At the r2SCAN meta-GGA level, Pt3Zn8 (C2/m) shows a resistivity–mean free path product along the worst axis of 20.0 ×10⁻¹⁶ Ω m². According to r2SCAN meta-GGA, potassium carbodiimide (K2CN2) (C2/m, monoclinic) has a Froehlich coupling parameter of the electron polaron of 3.70, a polaron binding energy E_pol (electron) of 148 meV, a polaron-renormalized electron effective mass of 1.6 m₀, a Fröhlich electron-phonon coupling parameter for holes of 9.75 and an averaged LO-phonon energy E_LO of 38 meV. According to G₀W₀@r2SCAN, YAG (Y3Al5O12) (Ia-3d) has a theoretical minimum direct gap minus fundamental gap from G0W0, excluding exciton binding of 0.00 eV. At the r2SCAN meta-GGA level, Ca3TcO6 (R-3, rhombohedral) shows an energy above the convex hull of 0.0 meV atom⁻¹, a cohesive energy E_c of 5.60 eV atom⁻¹ and a density of 3.80 g cm⁻³. At the r2SCAN+U level, Li2MnCl5 (Cm, monoclinic) shows a maximum sphere-projected spin moment of 3.74 μB. According to r2SCAN+rVV10, KTl2I3 (Immm, orthorhombic) has a b-axis hole mass m_h,b of 0.37 m₀, a m_h* along a of 1.1 m₀ and a m_h* along c of 1.2 m₀. At the r2SCAN meta-GGA level, V6CrNi (Cmmm, orthorhombic) shows a mean Bader atomic volume of vanadium of 11.8 Å³, a mean Bader atomic volume of chromium of 13.8 Å³ and a mean Bader atomic volume of nickel of 15.6 Å³. At the HSE06 hybrid DFT level, Cs2ThIBr5 (I4mm) shows a CBM effective mass of 1.18 m₀. At the r2SCAN+U level, CrTi(PO4)3 (P1, triclinic) shows a DOS effective mass m_d* of the conduction band of 4.4 m₀, an electron effective density of states (Nc) at 300 K of 2.3e+20 per cm³, a separation between the lowest conduction band and the next one of the same spin of 0.06 eV, an exchange splitting between the conduction band minima of the two spin channels of 1.63 eV, a hole eff. mass of 4.4 m₀ and a m_dh* of 2.9 m₀. According to r2SCAN+rVV10, CuSbTe (C2/m, monoclinic) has a rigidity modulus of 13.0 GPa, a Young's modulus E of 33.5 GPa, a Poisson's ratio of 0.29, a density of 6.21 g cm⁻³, a bulk modulus (K) of 22.6 GPa and a universal elastic anisotropy index of 2.0. According to r2SCAN+U+rVV10, Rb3VCl7 (P4/mbm) has a DOS effective mass m_d* of the conduction band of 1.2 m₀, an electron effective density of states (Nc) at 300 K of 3.1e+19 per cm³, a separation between the lowest conduction band and the next one of the same spin of 0.03 eV, an exchange splitting between the conduction band minima of the two spin channels of 0.91 eV, a hole eff. mass of 7.1 m₀ and a m_dh* of 6.7 m₀. At the r2SCAN+rVV10 level, I4/mcm Co2B(211) on C2/m As2Te3(201) shows a shortest interatomic distance across the interface of 2.28 angstrom and an interface dipole of 0.37 eV. At the r2SCAN+U level, RbMnPuCl6 (P-31c, trigonal) shows an average net Bader charge per Rb atom of 0.90 e, an average net Bader charge per Mn atom of 1.47 e, an average net Bader charge per Pu atom of 2.07 e and an average net Bader charge per Cl atom of -0.74 e. At the r2SCAN meta-GGA level, PdPt3Zn7 (Cmcm) shows a mean Bader atomic volume of palladium of 16.6 Å³, a mean Bader atomic volume of platinum of 19.7 Å³ and a mean Bader atomic volume of zinc of 12.5 Å³. According to HSE06 hybrid DFT, Sc5Zn4Al (P4/mmm, tetragonal) has a theoretical bandgap energy of 0.0 eV. At the r2SCAN meta-GGA level, the (111) surface plane of FeNi2BeB2 (Fmm2, orthorhombic) shows a surface energy of 2.3 J m⁻². According to HSE06 hybrid DFT, As substituting for Sn in Ni2AuSn (I4/mmm) (1 in 8) (remark: doubtful) has a substitution energy E_sub of 0.6 eV. According to r2SCAN+rVV10, BaAg2Te2 (P-1, triclinic) has a theoretical smallest direct gap of 1.31 eV and a theoretical band gap with SOC of 1.17 eV. At the r2SCAN meta-GGA level, lithium trifluoroberyllate (LiBeF3) (C2/c, monoclinic) shows a splitting of the top two valence bands of 0.11 eV. At the r2SCAN meta-GGA level, D023 TiAl3 (I4/mmm) shows a resistivity–mean free path product along the worst axis of 29.1 ×10⁻¹⁶ Ω m². According to r2SCAN+rVV10, C12H8N4NiO2 (P21/c, monoclinic) has a V/N of 10 A^3/atom. At the DFT-LDA level, C2As2F12N2Te4 (P21/c, monoclinic) (at 1 GPa) shows a CBM effective mass of 1.97 m₀. According to r2SCAN meta-GGA, Hf6ZnC4 (Cmcm) has a Hf 5d projected DOS at the Fermi level (states/eV per Hf atom) of 0.41, a Zn 3d projected DOS at the Fermi level (states/eV per Zn atom) of 0.026 and a C 2p projected DOS at the Fermi level (states/eV per C atom) of 0.085. At the r2SCAN+rVV10 with HSE06 band edges level, the MgGeN2 (010)/ZnGeN2 (010) heterojunction shows a VBO (MgGeN2 − ZnGeN2) of -0.458 eV and a CBO (MgGeN2 − ZnGeN2) of 0.443 eV. At the PBEsol + SOC level, tin sesquiselenide (Sn2Se3) (P-3m1, trigonal) shows a phonon energy at which the cumulative resistivity at 77 K reaches 50% of its total of 8.0 meV. At the the study of a defect in DD-RSH-CAM (with r2SCAN+rVV10's lattice and size correction) level, H_i in Tl2GeO3 (P21/c, monoclinic) shows a H_i donor transition level below the CBM, calculated with DD-RSH-CAM of 0.30 eV, a defect acceptor level above the VBM (DD-RSH-CAM) of 3.65 eV, a depth of the deepest CTL from the closest band edge (DD-RSH-CAM functional) of 0.30 eV and a formation energy of interstitial H⁺ with the Fermi level at the valence band maximum (DD-RSH-CAM, H2 gas reference) of -2.32 eV. At the r2SCAN meta-GGA level, Sc4IrGa3 (Pmm2, orthorhombic) shows an elastic modulus c11 of 92.6 GPa, an elastic modulus c12 of 84.3 GPa, an elastic modulus c13 of 66.7 GPa, an elastic modulus c22 of 154 GPa, an elastic modulus c23 of 60.0 GPa and an elastic modulus c33 of 179 GPa. According to DFT-LDA, a sheet of Mo2S2SeTe (remark: doubtful) has a valence band maximum below the vacuum level of 5.9 eV. According to r2SCAN meta-GGA, V5As4 (I4/m, tetragonal) has a net magnetization of 0.0 Bohr magnetons per atom. According to vdW-DF2, Ca2SrCl6 (P-62m, hexagonal) (same cell size and shape as Ca2SrBr6) has a lowest zone-center optical phonon frequency (negative if imaginary) of -109.5 cm⁻¹. According to r2SCAN meta-GGA, Co7Pt2B (Cmcm, orthorhombic) has a compression modulus of 204 GPa. At the r2SCAN meta-GGA level, Sc4PdGa (Cm, monoclinic) shows an E_form of -0.5 eV atom⁻¹.